Simulation summary

CdMnZnTe3 in Imm2, no. 44; PET-OMat-S (machine-learned potential); unit cell volume: 389.7 Å³; number of formula units Z: 2
CuAl in Pm-3m, no. 221; RPBE; volume of the unit cell: 27.67 Å³; number of atoms in the cell: 2